First-principles data

Compound  Space group  Theory  Remark  Net moment [μB per formula unit]
CrF3  R-3c  DFT-r2SCAN  in its own antiferromagnetic order  0.00